Calculations on Ti5NbC6 in C2/m with PBEsol+DMFT at 600 K with a fixed double counting yield a share of the density of states projected onto magnetic ions at the poorer gap edge in dynamical mean-field theory (0 if there is no gap or a wide band sets it) of 0.00 % and an electronic heat capacity coefficient by DMFT of 6.26 mJ/(mol K²). Calculations on Fe3CuAl4 in I4/mmm (double counting: fixed, bands: r2scan, kelvin: 600) with r2SCAN+DMFT at 600 K with a fixed double counting yield a share of the density of states projected onto magnetic ions at the poorer gap edge in dynamical mean-field theory (0 if there is no gap or a wide band sets it) of 0.00 % and an electronic heat capacity coefficient by DMFT of 20.8 mJ/(mol K²). Calculations on TiW7 in Im-3m with PBEsol+DMFT at 600 K with a fixed double counting yield a share of the density of states projected onto magnetic ions at the poorer gap edge in dynamical mean-field theory (0 if there is no gap or a wide band sets it) of 0.00 % and an electronic heat capacity coefficient by DMFT of 6.16 mJ/(mol K²). With PBEsol+DMFT at 600 K with a fixed double counting, we obtain for TiV in Pm-3m (double counting: fixed, bands: pbesol, kelvin: 600) a share of the density of states projected onto magnetic ions at the poorer gap edge in dynamical mean-field theory (0 if there is no gap or a wide band sets it) of 0.00 % and an electronic heat capacity coefficient by DMFT of 26.2 mJ/(mol K²). Experimentally, V0.5Ti0.5 (alloy, bcc, Im-3m) has a Sommerfeld coefficient of 10.8 mJ/(mol K²) (normal state). Calculations on NiOsO4 in Cmmm with PBEsol+DMFT at 600 K yield a share of the density of states projected onto magnetic ions at the poorer gap edge in dynamical mean-field theory (0 if there is no gap or a wide band sets it) of 0.00 % and an electronic heat capacity coefficient by DMFT of 20.88 mJ/(mol K²). Calculations on MnFeAl12 in Amm2 with r2SCAN+DMFT at 600 K with a fixed double counting yield a share of the density of states projected onto magnetic ions at the poorer gap edge in dynamical mean-field theory (0 if there is no gap or a wide band sets it) of 0.00 % and an electronic heat capacity coefficient by DMFT of 10.1 mJ/(mol K²). With r2SCAN+DMFT at 600 K with a fixed double counting, we obtain for V5Ge2B in I4/mcm a share of the density of states projected onto magnetic ions at the poorer gap edge in dynamical mean-field theory (0 if there is no gap or a wide band sets it) of 0.00 % and an electronic heat capacity coefficient by DMFT of 13.84 mJ/(mol K²). Calculations on V6InSn in Pm-3 (double counting: fixed, bands: pbesol, kelvin: 600) with PBEsol+DMFT at 600 K with a fixed double counting yield a share of the density of states projected onto magnetic ions at the poorer gap edge in dynamical mean-field theory (0 if there is no gap or a wide band sets it) of 0.00 % and an electronic heat capacity coefficient by DMFT of 60.0 mJ/(mol K²). Calculations on TiCuSi in Pnma with r2SCAN+DMFT at 600 K with a fixed double counting yield a share of the density of states projected onto magnetic ions at the poorer gap edge in dynamical mean-field theory (0 if there is no gap or a wide band sets it) of 0.00 % and an electronic heat capacity coefficient by DMFT of 4.35 mJ/(mol K²). With r2SCAN+DMFT at 600 K with a fixed double counting, we obtain for CoRh2 in Pnma (double counting: fixed, bands: r2scan, kelvin: 600) a share of the density of states projected onto magnetic ions at the poorer gap edge in dynamical mean-field theory (0 if there is no gap or a wide band sets it) of 0.00 % and an electronic heat capacity coefficient by DMFT of 24.6 mJ/(mol K²). With PBEsol+DMFT at 600 K with a fixed double counting, we obtain for Nb4GaC2 in P63/mmc (double counting: fixed, bands: pbesol, kelvin: 600) a share of the density of states projected onto magnetic ions at the poorer gap edge in dynamical mean-field theory (0 if there is no gap or a wide band sets it) of 0.00 % and an electronic heat capacity coefficient by DMFT of 11.095 mJ/(mol K²). With PBEsol+DMFT at 600 K with a fixed double counting, we obtain for CoNiCu3 in R3m (double counting: fixed, bands: pbesol, kelvin: 600) a share of the density of states projected onto magnetic ions at the poorer gap edge in dynamical mean-field theory (0 if there is no gap or a wide band sets it) of 0.00 % and an electronic heat capacity coefficient by DMFT of 48.5 mJ/(mol K²). With PBEsol+DMFT at 600 K with a fixed double counting, we obtain for MgFe3Cu2Al4 in P4/mmm (double counting: fixed, bands: pbesol, kelvin: 600) a share of the density of states projected onto magnetic ions at the poorer gap edge in dynamical mean-field theory (0 if there is no gap or a wide band sets it) of 0.00 % and an electronic heat capacity coefficient by DMFT of 39 mJ/(mol K²). Calculations on MgV4Pd2 in I4/mmm (double counting: fixed, bands: pbesol, kelvin: 600) with PBEsol+DMFT at 600 K with a fixed double counting yield a share of the density of states projected onto magnetic ions at the poorer gap edge in dynamical mean-field theory (0 if there is no gap or a wide band sets it) of 0.00 % and an electronic heat capacity coefficient by DMFT of 19.6 mJ/(mol K²). With r2SCAN+DMFT at 600 K with a fixed double counting, we obtain for MgTi5N6 in C2/m a share of the density of states projected onto magnetic ions at the poorer gap edge in dynamical mean-field theory (0 if there is no gap or a wide band sets it) of 0.00 % and an electronic heat capacity coefficient by DMFT of 11.4 mJ/(mol K²). Calculations on CoInSn in Pnma with PBEsol+DMFT at 600 K with a fixed double counting yield a share of the density of states projected onto magnetic ions at the poorer gap edge in dynamical mean-field theory (0 if there is no gap or a wide band sets it) of 0.00 % and an electronic heat capacity coefficient by DMFT of 7.89 mJ/(mol K²).